DFT results

compound & space group & system & method & remark & result \\
\hline
cubic Sc$_{2}$RhPd & Fm$\bar{3}$m & - & GGA-PBEsol & - & intrinsic resistivity at 300 K 8 micro-ohm cm \\
tetragonal Sr$_{2}$InO$_{3}$F & P4/nmm & - & r²SCAN & - & basal-plane hole effective mass 0.58 m_e \\
PbBiO2F & P21/m & - & MS-B86bl & doubtful: it includes the strain energy of another functional's geometry & ΔH$_{f}$ -1.3 eV/atom \\
SrZr$_{0.75}$Hf$_{0.25}$O$_{3}$ & Pnma & randomly substituted solid solution & r²SCAN & - & average Zr–O nearest-neighbor distance 2.10 Å; average Hf–O nearest-neighbor distance 2.09 Å \\
triclinic In$_{3}$ZrF$_{7}$ & P1 & - & r2SCAN+rVV10 & - & upper bound on the polarization switching barrier 85.7 meV atom⁻¹; potential-well depth of the polar phase (upper limit) 26.5 meV atom⁻¹; energy of the nonpolar reference structure relative to the polar phase 26.5 meV atom⁻¹ \\
monoclinic Rb$_{2}$MgUTe$_{4}$ & P2/m & - & r2SCAN+rVV10 & - & density of states at the Fermi level with spin-orbit coupling 0.30 per eV per atom \\
rhombohedral Mg$_{4}$AuSn & R$\bar{3}$m & - & r²SCAN & - & 11 component of the elastic stiffness tensor in Voigt notation 84.2 GPa; 12 component of the elastic stiffness tensor in Voigt notation 32.9 GPa; 13 component of the elastic stiffness tensor in Voigt notation 36.3 GPa; 33 component of the elastic stiffness tensor in Voigt notation 83.5 GPa; 44 component of the elastic stiffness tensor in Voigt notation 17.6 GPa; 14 component of the elastic stiffness tensor in Voigt notation -0.3 GPa \\
Tl2Bi2SnO6 & P-3 & - & r2SCAN+rVV10 & - & basal-plane hole effective mass 1.2 m_e; hole mass parallel to the c-axis 0.61 m_e \\
K2SrCr2O8 & R-3m & electrons & r2SCAN with spin–orbit coupling & - & maximum PF/τ at room temperature 13 ×10¹⁰ W/(m K² s); maximum PF/τ at 600 K 15 ×10¹⁰ W/(m K² s); maximum PF/τ at 900 K 14 ×10¹⁰ W/(m K² s) \\
Im-3m Ta(110) on Pm-3m FeCo(110) & - & - & r2SCAN+rVV10 & - & work of separation (WoS) 5.24 J/m²; shortest interfacial contact distance 2.60 Å; contact potential across the interface -0.0117 eV \\
monoclinic Li$_{3}$NdHo$_{2}$Te$_{6}$ & C2/m & - & HSE & 4f levels left out & calculated band gap 1.5 eV \\
orthorhombic PbBiFeTiO$_{6}$ & Imm2 & - & r2SCAN+U & - & Ti–O nearest-neighbor distance 1.74 Å; Fe–O nearest-neighbor distance 1.83 Å; Bi–O nearest-neighbor distance 2.27 Å; Pb–O nearest-neighbor distance 2.51 Å \\
monoclinic lithium trifluoroberyllate & C2/c & - & r²SCAN & - & calculated smallest direct gap 9.33 eV \\
orthorhombic KEuVO$_{4}$ & Cmcm & - & r²SCAN & - & magnitude of the Eu quadrupole coupling constant 332 MHz; highest Eu NQR frequency 98.9 MHz; electric field gradient V$_{zz}$ at V -1.15 ×10²¹ V/m²; electric field gradient asymmetry η at the vanadium nucleus 0.04; magnitude of the V quadrupole coupling constant 1.45 MHz; highest V NQR frequency 0.310 MHz \\
rutile tin dioxide & - & defect pair of an Al-on-Sn substitution and a N-on-O substitution ($\mathrm{Al_{Sn}}$–$\mathrm{N_{O}}$) & HSE & shallow levels aren't counted & upper limit of the stable charge-state range 4 e; most negative thermodynamically stable charge state -1 e \\
Cs8As2Te & Immm & - & r2SCAN+rVV10 & - & Cs–As nearest-neighbor distance 3.66 Å; nearest-neighbour Cs–Cs distance 3.78 Å; Cs–Te nearest-neighbor distance 3.82 Å \\
monoclinic YAg$_{2}$SnCl$_{8}$ & P2/m & - & r2SCAN+rVV10 & - & Ag 4d electron count per atom (filled states) 9.9; Ag 4d-band center vs. E$_{F}$ (occupied states) -2.60 eV; Y 4d electron count per atom (filled states) 1.6; Sn 5s electron count per atom (filled states) 1.6; Sn 5s-band center vs. E$_{F}$ (occupied states) -6.02 eV; Sn 5p electron count per atom (filled states) 1.5 \\
B20 RhSn & - & Rh/Sn site exchange, charge: 0 & r²SCAN & - & formation energy of a pair of neighbouring anti-site defects 3.50 eV \\
Ba8Cu3Au3Zn2 & Fmm2 & - & LDA & - & average DOS within approximately ±0.4 eV of the Fermi level 0.759 states/eV per atom \\
monoclinic La$_{4}$RhGe & C2/c & - & r²SCAN & - & density of states at the Fermi level 0.73 per eV per atom \\
β-AgVO3 & Cm & F on O's site, site 2a at 0.29 0 0.62 & r2SCAN with HSE06 band edges & further charges may be stable & (+/0) CTL above the VBM 1.60 eV; donor ionization energy (+/0) 1.25 eV \\
orthorhombic La$_{2}$Cu$_{2}$Ga & Cmmm & - & r²SCAN & - & electric field gradient V$_{zz}$ at La 7.71 ×10²¹ V/m²; electric field gradient asymmetry η at the lanthanum nucleus 0.73; magnitude of the La quadrupole coupling constant 38.4 MHz; highest La NQR frequency 7.77 MHz; electric field gradient V$_{zz}$ at Cu 6.60 ×10²¹ V/m²; electric field gradient asymmetry η at the copper nucleus 0.04 \\
rhombohedral Sr$_{3}$LaRhO$_{6}$ & R$\bar{3}$c & - & r²SCAN & - & lattice vibrational free energy at 50 K 50 meV atom⁻¹; lattice vibrational free energy at 100 K 48 meV atom⁻¹; lattice vibrational free energy at 200 K 36 meV atom⁻¹; lattice vibrational free energy at 298 K 15 meV atom⁻¹; lattice vibrational free energy at 600 K -89 meV atom⁻¹; lattice vibrational free energy at 1000 K -283 meV atom⁻¹ \\
triclinic CH$_{4}$O$_{7}$P$_{2}$Pu & P$\bar{1}$ & - & r2SCAN+rVV10 & - & H–O nearest-neighbor distance 0.97 Å; H–C nearest-neighbor distance 1.09 Å; P–O nearest-neighbor distance 1.52 Å; Pu–O nearest-neighbor distance 2.21 Å \\
tetragonal Ti$_{3}$Mo$_{2}$Pt & P4/mmm & - & HISS & without LO-TO splitting & highest optical phonon frequency at Γ 315 cm⁻¹ \\
GaV2O4 & I41/amd & - & r²SCAN & - & T$_{N}$ 525 K; molecular-field ordering temperature 832 K; Curie-Weiss temperature θ$_{CW}$ -513 K; total magnon bandwidth W$_{mag}$ 230 meV; maximum magnon velocity 50 km s⁻¹; lowest magnon propagation speed 37 km s⁻¹ \\
Ti3Fe2In & P4/mmm & - & r²SCAN & - & net magnetization 0.1 μB/atom \\
tetragonal CaIr$_{2}$SiP & I4mm & on the lattice of CaCo2SiP & LDA & - & average DOS within approximately ±0.2 eV of the Fermi level 0.321 states/eV per atom \\
rhombohedral SrMgS$_{2}$O$_{8}$ & R$\bar{3}$ & +3% biaxial strain in the (0001) plane, other dimensions held & GGA-PBEsol & - & calculated band gap 5.7 eV \\
orthorhombic BiSF & Pnma & - & r2SCAN+rVV10 shifted to the HSE06 gap & - & refractive index in the long-wavelength limit 2.84; optical permittivity ε$_{opt}$ 8.05; optical constant n at 589 nm 3.08; Δn(λ → ∞) 0.112; birefringence at a wavelength of 589 nm 0.154; Abbe no. 9.1 \\
monoclinic P$_{2}$N$_{6}$H$_{10}$S & P2$_{1}$/c & S vacancy ($\mathrm{V_{S}}$) & HSE & - & (2+/+) CTL above the VBM 1.04 eV; (2+/+) CTL below the CBM 4.61 eV; (+/0) CTL above the VBM 1.25 eV; donor ionization energy (+/0) 4.40 eV; acceptor ionization energy (0/-) 5.50 eV; (0/-) CTL below the CBM 0.15 eV \\
orthorhombic BaSrPt$_{2}$Ge$_{6}$ & Amm2 & -1% uniaxial strain along [001] & GGA-PBEsol & - & softest optical mode frequency at q = 0 (negative if unstable) 82.28 cm⁻¹ \\